Computed values

Compound; Space group; Functional; Remark; Result
Zn2Ca2MgO5; R3m, No. 160; GGA-PBE; -; "conventional cell volume (hexagonal axes) 435.3 Å³; number of atoms in the cell 30"
Sn3GeSe4; Pm-3m, No. 221; r2SCAN+rVV10; -; "conventional cell volume 204.5 Å³; number of formula units Z 1"
ZnSnS2; C2, No. 5; TM; -; conventional cell volume (Z = 2) 177.3 Å³
Sn2VTa; I4mm, No. 107; r²SCAN; -; conventional cell volume (8 atoms) 166.0 Å³
CsHf8N10; P21/m; r2SCAN+rVV10; -; "conventional cell volume 547.6 Å³; number of formula units Z 2; volume per atom 14.41 Å³"
Zn2OSe; P41212, No. 92; r2SCAN+rVV10; -; conventional cell volume (Z = 4) 270.1 Å³
Cu2HoGdO4; P-3m1, No. 164; r²SCAN; -; "conventional cell volume 124.1 Å³; number of atoms in the cell 8"
BeNa4As2; R-3m, No. 166; GGA-PBEsol; -; "conventional cell volume (hexagonal axes, Z = 3) 521.0 Å³; volume per atom 24.81 Å³"
Rh5Y2P2; P4/mmm, No. 123; HSE; -; conventional cell volume (Z = 1) 142.5 Å³
niobium dioxide (NbO2); Cm, No. 8; r2SCAN+D3(BJ); -; conventional cell volume (6 atoms) 73.61 Å³
RhIrRu4Si2; P-4m2, No. 115; r²SCAN; -; "conventional cell volume 109.3 Å³; number of atoms in the cell 8"
cubic strontium hafnate; Pm-3m, No. 221; DFT-LDA; -; "conventional cell volume 67.49 Å³; number of formula units Z 1"
SnP2S6; C2, No. 5; r2SCAN+rVV10; -; conventional cell volume (90 atoms) 2263 Å³
TiHf3RbN5; R3m, No. 160; GGA-PBEsol; -; "conventional cell volume (hexagonal axes) 376.8 Å³; number of formula units Z 3"
Ni2FeMoP2; Amm2, No. 38; GGA-PBEsol; -; "conventional cell volume (36 atoms) 410.0 Å³; volume per atom 11.39 Å³"
ZrPd2O6; P-31m; mBEEF; -; "conventional cell volume 101.6 Å³; number of atoms in the cell 9"
ZnMg4O5; C2/m, No. 12; PET-MAD-S 1.6 (machine-learned potential); -; "conventional cell volume 187.1 Å³; number of atoms in the cell 20"
InCu2BaS4; I-42m, No. 121; N12; -; "conventional cell volume 345.3 Å³; number of atoms in the cell 16"
Hf4TiS10; C2/m; PET-OMAD-S+D3(BJ) (machine-learned potential); -; "conventional cell volume 587.3 Å³; number of formula units Z 2"
CoMnP2; Pmn21, No. 31; GGA-PBE; -; "conventional cell volume 91.36 Å³; number of formula units Z 2"
Nb3CdBi6O18; P1, No. 1; r²SCAN; -; conventional cell volume (28 atoms) 402.6 Å³
Ni7Mn5; Cmmm, No. 65; GGA-PBEsol; doubtful; "conventional cell volume (Z = 2) 258.4 Å³; volume per atom 10.77 Å³"
cadmium telluride (CdTe); -; OFR2; -; conventional cell volume (Z = 4) 273.8 Å³
tantalum disilicide (TaSi2); Cmcm, No. 63; r2SCAN+rVV10; -; conventional cell volume (12 atoms) 177.7 Å³
Ta2Ge2C; P63/mmc, No. 194; r²SCAN; -; "conventional cell volume 154.3 Å³; number of atoms in the cell 10"
InAlNa4I6; C2/m, No. 12; OFR2; -; "conventional cell volume 822.0 Å³; number of formula units Z 2"
Mg2Zn2Se3Te; C2; vdW-DF; -; "conventional cell volume 456.0 Å³; number of formula units Z 2"
V2Cr3MoMn6; I4mm; SevenNet-l3i5 (machine-learned potential); -; "conventional cell volume 285.8 Å³; number of atoms in the cell 24; volume per atom 11.91 Å³"
Ru12LaB6; R-3m, No. 166; SevenNet-0 (machine-learned potential); -; "conventional cell volume (hexagonal axes, 57 atoms) 724.7 Å³; volume per atom 12.71 Å³"
Pb4SiGe3; R3m; GGA-PBEsol; -; "conventional cell volume (hexagonal axes) 706.7 Å³; number of formula units Z 3"
Cu5Ni2La5; C2/m, No. 12; r²SCAN; -; "conventional cell volume 535.9 Å³; number of formula units Z 2"
NpY6O12; R-3, No. 148; r2SCAN+U; -; conventional cell volume (hexagonal axes, Z = 3) 798.6 Å³